Compound  Space group  Functional  Result
Al4Ir2Cu  P4/mmm, No. 123  PET-OMat-S (machine-learned potential)  unit-cell volume 213.2 Å³; number of atoms in the cell 14; volume per atom 15.23 Å³
Cd2Al  Immm  LDA  unit-cell volume (Z = 2) 114.8 Å³
cubic spinel Ge3N4  -  BLYP+D3(BJ)  unit-cell volume 586.4 Å³; number of atoms in the cell 56
Mn3Sm2Sb4S12  C2/m, No. 12  B3LYP  unit-cell volume (Z = 2) 1016 Å³
stishovite (SiO2)  P4_2/mnm, No. 136  rigid-ion Morse (force field)  unit-cell volume 50.11 Å³; number of formula units Z 2
HfSc3Sb2C2  P3m1, No. 156  LAK  unit-cell volume 146.2 Å³; number of atoms in the cell 8
PbGa3Zn6Sr3Ge2  Fmm2, No. 42  r²SCAN  unit-cell volume 1264 Å³; number of atoms in the cell 60
SrSc4Pd5  P4/mmm  r²SCAN  unit-cell volume (10 atoms) 192.0 Å³; volume per atom 19.20 Å³